Simulation summary

crystal	space group	theory	result
Sc4SbSeBr4	P2/m	r2SCAN	cell volume 264.5 Å³; number of formula units Z 1
Na2InGaSe4	I-4	PBE0-1/3	cell volume 455.2 Å³; number of formula units Z 2
AgMgVO4	Pnma	r2SCAN	cell volume 335.2 Å³; number of atoms in the cell 28
ordered Ga0.5Al0.5Sb	P63mc	r²SCAN+D3(BJ)	cell volume (8 atoms) 221.0 Å³; volume per atom 27.62 Å³
Sc2Pd12BiSb	I4/mmm	PBEsol	cell volume 505.1 Å³; number of formula units Z 2
Ca3PbF8	Pm-3m	PBEsol	cell volume (12 atoms) 171.0 Å³; volume per atom 14.25 Å³
ordered SrIn0.5Ga3.5	P-4m2	r2SCAN	cell volume 219.2 Å³; number of atoms in the cell 10
La4RuAu3	Pmm2	r2SCAN	cell volume (Z = 1) 213.7 Å³